Calculated properties

c-boron nitride
functional: GFN1-xTB (tight binding)
estimated Vickers hardness (empirical correlation): 54.27 GPa
longitudinal acoustic velocity (polycrystalline average): 15.76 km s⁻¹
transverse sound velocity v_t of the polycrystalline aggregate: 10.13 km s⁻¹
Debye temperature from elastic constants: 1835 K
measured: Vickers hardness 48 GPa (cubic, approximate), longitudinal speed of sound 16000 m/s (zinc blende, orientational average, inelastic X-ray scattering), transverse speed of sound 10780 m/s (zinc blende, average calculated from measured elastic moduli), Debye temperature 1700 K (zincblende)